HSE06 gives Cs3Be2Cl8 (R-3m) a computed band gap of 0.00 eV.
r2SCAN gives SrCuAgGe2 (I-4m2) an interband ε2 (3 eV) of 14 and an interband ε2 (5 eV) of 7.1.
PET-MAD-S 1.6 (machine-learned potential) gives Ca3S2Se (P-3m1, no. 164) (remark: without LO-TO splitting) a top optical phonon of 316 cm⁻¹.
MACE-MPA-0 (machine-learned potential) predicts that VSe (vanadium selenide) (P63/mmc, no. 194) (-2% uniaxial strain along [0001]) (remark: not the ground state) has an energy relative to the unstrained cell of 1.189 meV/atom and a uniaxial stress, positive in tension of -1.026 GPa.
r2SCAN+rVV10 predicts that LiAlSi(110) (F-43m) on a cuprous oxide (110) (Pn-3m) substrate has a shortest distance across of 1.82 Å.
r2SCAN gives La2Mg2Te5 (lanthanum magnesium telluride) (P42/nmc, no. 137) a volume of 35.2 Å³ per atom.
HSE12s predicts that a (10-10) film of Co2Ni2Cu (about 8 Å thick (on the ordered crystal's own axes), with Pd for the outermost Ni) (remark: doubtful) has a work function of 3.97 eV.
r2SCAN + spin-orbit coupling predicts that VCrB (vanadium chromium boride) (Cmcm, no. 63) has a magnetic anisotropy constant of 0.29 MJ/m³ and a magnetic anisotropy energy of 0.027 meV per magnetic atom.